Computed values

According to r2SCAN+rVV10, ZrMo2O8 (001)/SrTiO3 (110) has a work per unit area to separate the interface into two free surfaces of 1.14 J/m2, a minimum distance across the interface d_min of 1.99 Å and a dipole-induced potential shift at the interface of 1.21 eV.
According to r2SCAN+rVV10, Cu3NbSe4 (110)/Mg2GeO4 (110) has a work per unit area to separate the interface into two free surfaces of 1.32 J/m2, a minimum distance across the interface d_min of 1.79 Å and a dipole-induced potential shift at the interface of 0.69 eV.
At the r2SCAN+rVV10 level, AgInS2 (110)/WS2 (0001) shows a work per unit area to separate the interface into two free surfaces of 0.24 J/m2, a minimum distance across the interface d_min of 3.12 Å and a dipole-induced potential shift at the interface of 0.10 eV.
At the r2SCAN+rVV10 level, IrGe (011)/Cr2AlC (0001) shows a work per unit area to separate the interface into two free surfaces of 4.04 J/m2, a minimum distance across the interface d_min of 2.28 Å and a work function of the film minus that of the substrate of 0.10 eV.
At the r2SCAN+rVV10 level, Pca21 HfO2(110) on P21/c La2SiO5(10-1) shows a work per unit area to separate the interface into two free surfaces of 1.95 J/m2, a minimum distance across the interface d_min of 2.02 Å and a dipole-induced potential shift at the interface of -0.05 eV.
At the r2SCAN+rVV10 level, CaCO3 (10-14)/Ta3N5 (001) shows a work per unit area to separate the interface into two free surfaces of 1.15 J/m2, a minimum distance across the interface d_min of 2.13 Å and a dipole-induced potential shift at the interface of -0.290 eV.
At the r2SCAN+rVV10 level, tetragonal MoO2 (101)/cubic HfO2 (110), lattice match 2 (remark: this method failed a lab check: work of separation) shows a work per unit area to separate the interface into two free surfaces of 1.97 J/m2.
According to r2SCAN+rVV10, TiC (100)/VB2 (10-11), lattice match 2 has a work per unit area to separate the interface into two free surfaces of 2.56 J/m2, a minimum distance across the interface d_min of 1.58 Å and a work function of the film minus that of the substrate of -0.137 eV.
According to r2SCAN+rVV10, Fm-3m HfB12(111) on Pmmn Cu3Ge(100) has a work per unit area to separate the interface into two free surfaces of 3.44 J/m2, a minimum distance across the interface d_min of 2.14 Å and a work function of the film minus that of the substrate of 0.985 eV.
According to r2SCAN+rVV10, Zr(0001) on CaWO4(001) (scheelite structure) (remark: this method failed its lab check) has a reversible work per unit area to separate the interface into two free surfaces of 1.74 J/m2, an adhesion work (no more than twice the surface energy of the metal) of 1.74 J/m2 and a wetting angle of 96 degrees.
At the r2SCAN+rVV10 level, Si3Ge (112) [diamond structure (110)]/Bi2Sn2O7 (110) shows a work per unit area to separate the interface into two free surfaces of 1.50 J/m2 and a minimum distance across the interface d_min of 1.64 Å.
According to r2SCAN+rVV10, V3B2 (100)/PdSe (001) (remark: this method failed a lab check: work of separation) has a work per unit area to separate the interface into two free surfaces of 3.77 J/m2.
According to r2SCAN+rVV10, In (101) in contact with B-terminated aluminium diboride-type AlB2 (0001) has a reversible work per unit area to separate the interface into two free surfaces of 1.42 J/m2, an adhesion work (no more than twice the surface energy of the metal) of 1.03 J/m2, a wetting angle of 0 degrees and an interfacial distance of 2.36 Å.
At the r2SCAN+rVV10 level, monoclinic BiVO4 (010)/ferroelectric orthorhombic ZrO2 (100) shows a work per unit area to separate the interface into two free surfaces of 2.23 J/m2, a minimum distance across the interface d_min of 2.26 Å and a dipole-induced potential shift at the interface of -0.0135 eV.
At the r2SCAN+rVV10 level, CoAl (110) in contact with orthorhombic perovskite-type LaScO3 (001) (remark: this method failed a lab check: a work of adhesion's change between two substrates) shows a reversible work per unit area to separate the interface into two free surfaces of 1.63 J/m2, an adhesion work (no more than twice the surface energy of the metal) of 1.63 J/m2 and a wetting angle of 113 degrees.
According to r2SCAN+rVV10, V2AlC (0001)/WC (11-20) has a work per unit area to separate the interface into two free surfaces of 6.23 J/m2, a minimum distance across the interface d_min of 2.26 Å and a work function of the film minus that of the substrate of 0.13 eV.